Simulation summary

| formula | theory | net magnetization [μB per atom] |
|---|---|---|
| olivine-type Mg2SiSe4 | r²SCANh | 0.00 |